We ran r²SCAN on ScZrNi2 in Amm2 and found that its Ni–Ni nearest-neighbor distance is 2.58 Å, its distance between the nearest scandium and nickel atoms is 2.65 Å and its distance between the nearest zirconium and nickel atoms is 2.65 Å.
We ran r²SCAN+U on K2NiP2O6 in R-3m and found that its avg. spin mag. moment per Ni (own + induced) is 2 μ_B.
When Na3Bi2SbS6 in C2/m is calculated with r²SCAN, the conduction-band effective mass is 0.29 m₀.
We ran PBEsol+D3(BJ) on BaMgOS in P63mc and found that its orientationally averaged effective hole mass (harmonic average) is 3.256 m₀, its G_Hill is 26.08 GPa, its modulus of elasticity (Hill average) is 68.77 GPa, its C11 is 98.60 GPa and its C12 is 52.61 GPa.
We ran r²SCAN on Ba7Ti(BO3)6 in R-3 (for T = 300 K) and found that its third-order force as a percentage of the second-order force for classical thermal displacements is 14, its percent of heat-carrying phonon scattering due to four-phonon processes is 10 and its coherences' conductivity κ_C as a percentage of total lattice thermal conductivity is 30.
We ran r²SCAN on La2Ru5Ga9 in I4/mmm and found that its unscreened Drude plasma frequency ħω_p is 2.32 eV, its minimum principal-axis bare plasma energy ħω_p,min is 2.07 eV, its position of the lowest plasmon resonance is 15.20 eV, its solar absorptance of an opaque sample is 51 %, its light transmittance τ_v of a 10 nm layer is 25 % and its width of the hyperbolic frequency range is 0.00 eV.
We ran r²SCAN on Y3Mg3PdPt2 in P-62m and found that its reflectance at 450 nm is 49 %, its reflectance at 550 nm is 59 %, its reflectance at 633 nm is 57 % and its reflectance at 650 nm is 57 %.
When a neutral zinc-on-magnesium antisite (site 1 of 2) in Mg4CdZnO6 in C2/m (24-site supercell, all Δμ = 0 relative to the elemental phases) is calculated with PET-OMat-S+D3(BJ) (machine-learned potential), the formation energy E_f is 2.97 eV.
When MgY2Ag in P21/m is calculated with GGA-PBEsol, the near-Fermi-level density of states (DOS, window half-width ≈ 0.4 eV) is 0.887 states/eV per atom and the E − E(P4mm ordering) is 9.472 meV/atom.
We ran HSE on TaPtAl in F-43m and found that its theoretical min. direct gap is 1.21 eV, its theoretical E_g (with SOC) is 1.12 eV and its theoretical min. direct gap (incl. SOC) is 1.17 eV.
When BaCHF2 in P-1 is calculated with r²SCAN+rVV10, the volume per atom is 14.4 Å³/atom.
We ran r²SCAN on BaAuGa in P213 and found that its pressure dependence ∂ν_i/∂P of the highest-frequency vibration is 7.6 cm-1/GPa, its Grueneisen coefficient of the highest-lying vibrational mode is 1.97, its min. Grüneisen γ (modes ≥ 50 cm-1) is 0.6 and its bulk modulus of elasticity is 52 GPa.